With r2SCAN+SOC, we obtain for YScAs (yttrium scandium arsenide) (space group P4/nmm, no. 129) a unit cell volume (Z = 2) of 133.3 Å³ and a volume per atom of 22.21 Å³. With PBE, we obtain for TaNbP₂ (tantalum niobium phosphide) (space group P3m1, no. 156) a unit cell volume (12 atoms) of 195.5 Å³. With r²SCAN, we obtain for CaAsN (space group Pnma) a unit cell volume of 192.2 Å³ and a number of atoms in the cell of 12. Calculations on MnAu₅Al intermetallic (space group P4/mmm, no. 123) with MACE-MPA-0 (machine-learned potential) yield a unit cell volume (Z = 1) of 127.5 Å³.